[hybrid DFT (HSE06)] LiFeO2 (Fd-3m, No. 227): total spin moment = 5.0 μB/formula unit
[r2SCAN+U+rVV10] CuC5H6O4·H2O (P21/c) (remark: the magnetic order is undecided): magnetic moment = 1.00 μB per formula unit
[optB88-vdW] HfNb2TiO8 (Pmm2, No. 25): magnetic moment = 0.43 μB/formula unit
[hybrid DFT (HSE06)] LaTiO2N (Imma): magnetic moment per formula unit = 0.00 μB
[DFT (r2SCAN)] Mn3Ni5 (Cmmm, No. 65): net moment per formula unit = 5.90 μB
[DFT (r2SCAN)] ZrNb5C5 (C2/m): net magnetic moment = 0.00 μB/formula unit
[r2SCAN+rVV10] NaSmB4O8 (P21212, No. 18) (remark: 4f moments left out): total magnetic moment = 0.00 μB per formula unit
[DFT (r2SCAN)] GaHf4Ge3Te4 (P-42m, No. 111): magnetic moment = 0.00 μB per formula unit
[DFT (LDA)] Co3Fe (Pm-3m): net magnetic moment = 7.19 μB per formula unit
[r2SCAN+U] orthorhombic ErMnO3 (remark: 4f moments left out): net moment = 4.0 μB/formula unit
[DFT (r2SCAN)] Tl2Pb7S10 (P-3m1, No. 164): total spin moment per formula unit = 0.00 μB
[DFT (r2SCAN)] Hf3Zr2CoSn3 (P63/mcm, No. 193): total magnetic moment = 0.56 μB per formula unit
[LDA+U] GdYIn2Al4 (P4/mmm) (remark: another spin order may be lower): total spin moment = 7.10 μB/formula unit
[DFT (r2SCAN)] Ac2RuSiAs (P4/nmm, No. 129): total spin moment = 0.00 μB/formula unit
[r2SCAN+rVV10] Cs2SnBi2 (Ibam, No. 72): total spin moment per formula unit = 0.00 μB
[r2SCAN+rVV10] CsTaSe3 (Pna21): net moment per formula unit = 0.00 μB
[r2SCAN+U] NaNi3O5 (P21/m): magnetic moment = 3.00 μB/formula unit
[r2SCAN+U] BiNiTaO6 (P42nm, No. 102): magnetic moment = 0.00 μB/formula unit
[r2SCAN+rVV10] Mg2ZrBr6 (R3m, No. 160): total spin moment = 0.00 μB/formula unit
[hybrid DFT (HSE06)] Ni4GeO6 (Pmma, No. 51): total spin moment = 0.00 μB/formula unit
[DFT-PBE] YAuSi (P63/mmc): net moment per formula unit = 0.00 μB
[r2SCAN+U] Rb2HgCoF6 (Fm-3m, No. 225): magnetic moment = 0.00 μB/formula unit
[DFT (r2SCAN)] CrMoO3 (R-3c) (remark: another spin order may be lower): total magnetic moment = 6.0 μB per formula unit
[r2SCAN+rVV10] LiLuMg18Se16S4 (P4/m, No. 83): net magnetic moment = 0.00 μB/formula unit
[r2SCAN+rVV10] CdZrBr6 (P-31c, No. 163): net magnetic moment = 0.00 μB per formula unit
[r2SCAN+rVV10] SrCu2SiSe4 (I-42m, No. 121): total spin moment per formula unit = 0.00 μB
[r2SCAN+U] Tl2BaWF8 (P-1, No. 2): total magnetic moment per formula unit = 0.00 μB
[B3LYP] MgNi3C (Pm-3m): net moment m per formula unit = 0.33 Bohr magnetons
[DFT-PBE] anti-PbCl2-type Cs2S: magnetic moment = 0.00 μB per formula unit
[hybrid DFT (HSE06)] PuPt2Si2 (P4/nmm) (remark: not the ground state): net moment m per formula unit = 5.38 Bohr magnetons
[DFT (r2SCAN)] Co3Ag (P63/mmc, No. 194) (remark: another spin order may be lower): net moment per formula unit = 5.84 μB
[r2SCAN+U+rVV10] Ni(OH)2 (Pmn21, No. 31): magnetic moment per formula unit = 0.00 μB